DFT results

According to r2SCAN+rVV10, NbNiTe (space group P3m1) has a Debye temperature ΘD from the average sound velocity of 253.7 K. At the hybrid DFT (HSE06) level, La4MgMo2O12 (space group P-1) shows a calculated smallest valence-to-conduction band separation at the same k-point of 1.94 eV, a D_calc of 6.72 g/cm^3 and a decomposition energy (negative if stable) of 54 meV/atom. According to DFT (r2SCAN), Al5Ni29P5 (space group P4mm) (remark: the magnetic order is undecided) has a maximum magnetic moment on an individual atom of 0.97 μ_B, a saturation magnetization of 0.08 T, a spin polarization ratio at the Fermi energy (absolute value) of 51 % and an energy advantage of parallel spin alignment over the best alternative arrangement of 0.0 meV per magnetic atom. According to DFT (r2SCAN), Hf6C2ON3 (space group C2/m) has a Fermi-level DOS projected onto Hf 5d orbitals (per eV per Hf atom) of 0.34, a Fermi-level DOS projected onto C 2p orbitals (per eV per C atom) of 0.062, a Fermi-level DOS projected onto O 2p orbitals (per eV per O atom) of 0.059 and a Fermi-level DOS projected onto N 2p orbitals (per eV per N atom) of 0.069. At the r2SCAN + SOC level, conduction electrons in NaSi (space group C2/c) shows a thermopower S with 1e+18 carriers/cm³ at 900 K of -715 μV/K, a thermopower S with 1e+19 carriers/cm³ at 900 K of -518 μV/K, a thermopower S with 1e+20 carriers/cm³ at 900 K of -323 μV/K and a thermopower S with 1e+21 carriers/cm³ at 900 K of -141 μV/K. At the DD-RSH-CAM level, a vacancy on the O sublattice (VO) in InBi3O6 (space group R-3) (Wyckoff position 18f (0.06, 0.2, 0.39)) (remark: further charges may be stable) shows a (+2/0) transition level above the valence band of 2.49 eV and a (+2/0) transition level below the conduction band of 1.52 eV. According to DFT (r2SCAN), Ca2ScPt7Si3 (space group I-4m2) has an ε2^inter(0.5 eV) of 45, an ε2^inter(0.75 eV) of 41, an ε2^inter(1 eV) of 37, an ε2^inter(1.25 eV) of 34, an ε2^inter(1.5 eV) of 29 and an ε2^inter(2 eV) of 23. At the DFT (r2SCAN) level, Sn4MnNb (space group P6222) shows a density of states at the Fermi level with spin-orbit coupling of 0.51 per eV per atom. According to r2SCAN+rVV10, AlSe (space group P63mc) (for T = 600 K) has a κph ∥ a of 16 W/m-K, a κph ∥ b of 16 W/m-K and a LTC along the c-axis of 0.77 W/m-K. At the HSE06 + SOC level, conduction electrons in TaO5P (space group Pnma) shows a thermopower S with 1e+18 carriers/cm³ at 600 K of -708 μV/K, a thermopower S with 1e+19 carriers/cm³ at 600 K of -509 μV/K, a thermopower S with 1e+20 carriers/cm³ at 600 K of -312 μV/K and a thermopower S with 1e+21 carriers/cm³ at 600 K of -110 μV/K. According to PET-MAD-S 1.6 (machine-learned potential), AlGa2In3As6 (space group P3m1) has a frequency of the lowest Γ-point optical mode (negative values denote imaginary frequencies) of 32.05 cm⁻¹, a mean κ_lat (T = 300 K) of 15.34 W/m-K, a lattice thermal conductivity κ⊥ (normal to c) at 300 K of 17.29 W/m-K, a phonon thermal conductivity along the c-axis at 300 K of 11.44 W/m-K and an isotopically pure lattice thermal conductivity κ_pure at 300 K, averaged over x, y and z of 15.45 W/m-K. According to r2SCAN+rVV10, Cs6O2Te (space group P31m) has a conduction-band effective mass of 0.37 m_0. At the DFT (r2SCAN) level, Rh2HfSc (space group Fm-3m) shows a plasma energy of 5.86 eV, a root-mean-square Fermi velocity of 5.40 ×10⁵ m/s and a bulk resistivity × electron mean free path of 8.28 ×10⁻¹⁶ Ω m². According to HSE06 + SOC, conduction electrons in Rb3BAs2 (space group C2/c) has a peak thermoelectric power factor per relaxation time at 300 K of 8.2 ×10¹⁰ W/(m K² s), a peak thermoelectric power factor per relaxation time at 600 K of 23 ×10¹⁰ W/(m K² s) and a peak thermoelectric power factor per relaxation time at 900 K of 36 ×10¹⁰ W/(m K² s). At the r2SCAN+U level, TiNi3O5 (space group P21/m) shows a formation energy of -1.85 eV/atom. At the MACE-MPA-0 (machine-learned potential) level, Cu4PdSb (space group F-43m) (12 GPa) shows a frequency of the lowest Γ-point optical mode (negative values denote imaginary frequencies) of 64.86 cm⁻¹. At the DD-r2SCANH with spin-orbit coupling level, Au2BaGeSe4 (space group I222) shows a calculated electronic band gap of 1.27 eV. According to HISS, GaZn3Ba2 (space group Pmm2) has an average DOS within approximately ±0.2 eV of the Fermi level of 0.644 states/eV per atom. According to DFT (r2SCAN), Sc2MgO4 (space group Fd-3m) has an average on-site force constant of Mg of 156 N/m, an average on-site force constant of Sc of 285 N/m and an average on-site force constant of O of 192 N/m. At the DFT (r2SCAN) level, IrRuCaSi2 (space group I-4m2) shows an average volume per atom of 16.8 Å³ per atom. At the hybrid DFT (HSE06) level, SnIrSe (space group P21/c) shows a formation energy of -0.53 eV/atom. According to DFT (r2SCAN), Y2Ni3AuSn4 (space group P-4m2) has a Ni–Sn nearest-neighbor distance of 2.44 Å, an Au–Sn nearest-neighbor distance of 2.65 Å and an Y–Sn nearest-neighbor distance of 3.29 Å. At the DFT (r2SCAN) level, Cu3S2 (space group P-421m) shows an average volume per atom of 15.3 Å³ per atom. According to r2SCAN+U shifted to the HSE06 gap, UCs2Br5Cl (space group I4mm) has a n∞ of 1.76, an optical dielectric constant of 3.09, a n(589 nm) of 1.79, a long-wavelength birefringence of 0.010, an optical anisotropy Δn (589 nm) of 0.012 and an Abbe number of 28.